Sc3CuAu2 (P4/mmm, No. 123) was studied in r²SCAN, where its unscreened plasma energy of free electrons equals 5.24 eV, its least unscreened plasma energy over polarisations equals 4.58 eV, its lowest plasmon equals 12.25 eV, its plasmonic quality −ε1/ε2 at 633 nm equals 0.53, its sunlight absorbed by an opaque piece equals 40 % and its daylight through a 10 nm film equals 59 %. Zr2RhSi (Pmc21, No. 26) was studied in r²SCAN, where its unscreened plasma energy of free electrons equals 2.76 eV, its least unscreened plasma energy over polarisations equals 1.96 eV, its lowest plasmon equals 16.71 eV, its plasmonic quality −ε1/ε2 at 633 nm equals 0.03, its sunlight absorbed by an opaque piece equals 41 % and its daylight through a 10 nm film equals 20 %. MgTaPd2 (P4/mmm, No. 123) was studied in r²SCAN, where its unscreened plasma energy of free electrons equals 5.82 eV, its least unscreened plasma energy over polarisations equals 5.52 eV, its lowest plasmon equals 11.40 eV, its plasmonic quality −ε1/ε2 at 633 nm equals 0.47, its sunlight absorbed by an opaque piece equals 35 % and its daylight through a 10 nm film equals 29 %. La8Ge3Se4S (R-3m, No. 166) was studied in r2SCAN+rVV10, where its unscreened plasma energy of free electrons equals 3.05 eV, its lowest plasmon equals 11.79 eV, its sunlight absorbed by an opaque piece equals 66 %, its daylight through a 10 nm film equals 51 %, its width of hyperbolic range equals 0.00 eV and its mean interband ε2 from 800 to 2500 nm equals 5.7. Within r²SCAN, Mg2RhSn2 (C2/m, No. 12) is found to have a unscreened plasma energy of free electrons of 4.77 eV, a least unscreened plasma energy over polarisations of 3.51 eV, a lowest plasmon of 14.03 eV, a plasmonic quality −ε1/ε2 at 633 nm of 0.07, a sunlight absorbed by an opaque piece of 38 % and a daylight through a 10 nm film of 27 %. Within r²SCAN, MgHf2Nb3N6 (C2/m) is found to have a unscreened plasma energy of free electrons of 4.65 eV, a least unscreened plasma energy over polarisations of 2.78 eV, a lowest plasmon of 17.55 eV, a plasmonic quality −ε1/ε2 at 633 nm of 0.31, a sunlight absorbed by an opaque piece of 39 % and a daylight through a 10 nm film of 39 %. Ca3Pd2Ag3 (P-62m) was studied in r²SCAN, where its unscreened plasma energy of free electrons equals 5.13 eV, its least unscreened plasma energy over polarisations equals 4.47 eV, its lowest plasmon equals 7.99 eV, its plasmonic quality −ε1/ε2 at 633 nm equals 0.34, its sunlight absorbed by an opaque piece equals 37 % and its daylight through a 10 nm film equals 39 %. Within r²SCAN, Ta3W (Cmcm, No. 63) is found to have a unscreened plasma energy of free electrons of 6.90 eV, a least unscreened plasma energy over polarisations of 6.19 eV, a lowest plasmon of 23.30 eV, a plasmonic quality −ε1/ε2 at 633 nm of 0.04, a sunlight absorbed by an opaque piece of 35 % and a daylight through a 10 nm film of 30 %. Within r²SCAN, Hf4NiAuP2 (Pm, No. 6) is found to have a unscreened plasma energy of free electrons of 2.99 eV, a least unscreened plasma energy over polarisations of 1.82 eV, a lowest plasmon of 18.49 eV, a sunlight absorbed by an opaque piece of 50 %, a daylight through a 10 nm film of 33 % and a width of hyperbolic range of 0.00 eV. Mg5TiPt6 (Immm, No. 71) was studied in r²SCAN, where its unscreened plasma energy of free electrons equals 4.82 eV, its least unscreened plasma energy over polarisations equals 2.90 eV, its lowest plasmon equals 16.68 eV, its plasmonic quality −ε1/ε2 at 633 nm equals 0.34, its sunlight absorbed by an opaque piece equals 35 % and its daylight through a 10 nm film equals 21 %. Sc2Pt2GeSi3 (Cm, No. 8) was studied in r²SCAN, where its unscreened plasma energy of free electrons equals 3.13 eV, its least unscreened plasma energy over polarisations equals 3.02 eV, its lowest plasmon equals 18.44 eV, its sunlight absorbed by an opaque piece equals 46 %, its daylight through a 10 nm film equals 19 % and its width of hyperbolic range equals 0.00 eV. BiPd2Te2 (P63/mmc, No. 194) was studied in r2SCAN+rVV10, where its unscreened plasma energy of free electrons equals 4.67 eV, its least unscreened plasma energy over polarisations equals 4.49 eV, its lowest plasmon equals 16.70 eV, its plasmonic quality −ε1/ε2 at 633 nm equals 0.50, its sunlight absorbed by an opaque piece equals 30 % and its daylight through a 10 nm film equals 25 %. Within r²SCAN, ordered AuIn0.5Ga0.5 (C2/m, No. 12) is found to have a unscreened plasma energy of free electrons of 8.66 eV, a least unscreened plasma energy over polarisations of 8.23 eV, a lowest plasmon of 10.35 eV, a plasmonic quality −ε1/ε2 at 633 nm of 1.5, a sunlight absorbed by an opaque piece of 15 % and a daylight through a 10 nm film of 16 %. RhTe (rhodium monotelluride) (P63/mmc, No. 194) was studied in r²SCAN, where its unscreened plasma energy of free electrons equals 5.71 eV, its least unscreened plasma energy over polarisations equals 5.19 eV, its lowest plasmon equals 6.98 eV, its plasmonic quality −ε1/ε2 at 633 nm equals 0.47, its sunlight absorbed by an opaque piece equals 35 % and its daylight through a 10 nm film equals 35 %. HfNbAs (Pnma) was studied in r²SCAN, where its unscreened plasma energy of free electrons equals 3.32 eV, its least unscreened plasma energy over polarisations equals 2.89 eV, its lowest plasmon equals 20.31 eV, its sunlight absorbed by an opaque piece equals 45 %, its daylight through a 10 nm film equals 20 % and its width of hyperbolic range equals 0.00 eV. Within r²SCAN, Zr7Ir3 (P63mc, No. 186) is found to have a unscreened plasma energy of free electrons of 1.76 eV, a lowest plasmon of 16.60 eV, a plasmonic quality −ε1/ε2 at 633 nm of 0.14, a sunlight absorbed by an opaque piece of 40 %, a daylight through a 10 nm film of 22 % and a width of hyperbolic range of 0.00 eV.